At the HSE06 hybrid DFT level, ScPb2SbO6 in R3, No. 146 shows a net moment m per formula unit of 0.00 Bohr magnetons.